At the DFT-r2SCAN level, Ni1 Y1 Zn2 (space group Cmcm) shows a spectral position of the reflectivity minimum of 620 nm and a R at the reflectance dip of 51 %. According to DFT-r2SCAN, Zr2Pd3 (space group Cmcm) has a spectral position of the reflectivity minimum of 540 nm and a R at the reflectance dip of 36 %.